Simulation summary

According to r²SCAN with spin–orbit coupling, BeI<sub>4</sub>Li<sub>2</sub> in I-42m has a r²SCAN bandgap including SOC of 4.54 eV. According to r²SCAN with spin–orbit coupling, AtHSr in P4/nmm has a r²SCAN bandgap including SOC of 2.67 eV. At the r²SCAN with spin–orbit coupling level, O<sub>9</sub>Sc<sub>2</sub>Te<sub>3</sub> in P2<sub>1</sub>/c shows a r²SCAN bandgap including SOC of 3.74 eV. At the r²SCAN with spin–orbit coupling level, SbSe<sub>2</sub> in Cm shows a r²SCAN bandgap including SOC of 0.59 eV. According to r²SCAN with spin–orbit coupling, Bi<sub>3</sub>SbTe<sub>6</sub> in P2<sub>1</sub>/m has a r²SCAN bandgap including SOC of 0.37 eV. At the r²SCAN with spin–orbit coupling level, C<sub>16</sub>H<sub>18</sub>RuS<sub>2</sub> in P-1 shows a r²SCAN bandgap including SOC of 2.04 eV. At the r²SCAN with spin–orbit coupling level, Br<sub>4</sub>Fr<sub>5</sub>H in I4/mmm shows a r²SCAN bandgap including SOC of 2.85 eV. According to r²SCAN with spin–orbit coupling, BaO<sub>16</sub>Ta<sub>6</sub> in Amm2 has a r²SCAN bandgap including SOC of 2.73 eV. According to r²SCAN with spin–orbit coupling, C<sub>7</sub>H<sub>6</sub>O<sub>4</sub> in P-1 has a r²SCAN bandgap including SOC of 2.60 eV. At the r²SCAN with spin–orbit coupling level, O<sub>12</sub>Se<sub>2</sub>TlV<sub>3</sub> in P6<sub>3</sub> shows a r²SCAN bandgap including SOC of 2.82 eV. According to r²SCAN with spin–orbit coupling, LiMg<sub>4</sub>O<sub>12</sub>V<sub>3</sub> in I-42d has a r²SCAN bandgap including SOC of 3.66 eV. According to r²SCAN with spin–orbit coupling, Ag<sub>2</sub>InS<sub>4</sub>Y in Imma has a r²SCAN bandgap including SOC of 0.51 eV.